Computed values

## SrNiF4 (Cmcm)
r2SCAN+U results
energy above the ground-state hull: 54 meV/atom
volumetric mass density: 4.50 g/cm³